Compound & Symmetry & Functional & Result \\
\hline
Tl2In2SiS6 & I4/mcm & r²SCAN+rVV10 & volume of the unit cell 1138 Å³; number of atoms in the cell 44 \\
trigonal YAlSi2 & P-3m1, #164 & OFR2 & volume of the unit cell (Z = 2) 155.0 Å³ \\